Computed values

With r2SCAN+rVV10, we obtain for rucklidgeite (PbBi2Te4) in R-3m a unit cell volume (hexagonal axes) of 727.0 Å³, a number of formula units Z of 3 and a volume per atom of 34.62 Å³.
Calculations on ScAg₂BiS₄ in P2/m with DFT (r2SCAN) yield a unit cell volume of 167.3 Å³ and a number of formula units Z of 1.
Calculations on Al₄Sb₃P in P-43m with DFT (PBEsol) yield a unit cell volume of 214.8 Å³ and a number of formula units Z of 1.
Calculations on Pd3Si in I-4 with DFT (r2SCAN) yield a unit cell volume of 457.9 Å³ and a number of atoms in the cell of 32.
Calculations on ordered Ge₀.₇₅Sn₀.₂₅ in P6₃mc with SevenNet-l3i5 (machine-learned potential) yield a unit cell volume (8 atoms) of 211.5 Å³.
Calculations on HfNbSi₂ in Pmmm with MACE-MPA-0 (machine-learned potential) yield a unit cell volume of 66.53 Å³ and a number of atoms in the cell of 4.
Calculations on Sc₂SbSe in P6₃/mmc with DFT (r2SCAN) yield a unit cell volume of 183.2 Å³ and a number of formula units Z of 2.
Calculations on Pb₄HgS₃Se₂ in I4mm with optB86b-vdW yield a unit cell volume of 527.9 Å³, a number of atoms in the cell of 20 and a volume per atom of 26.39 Å³.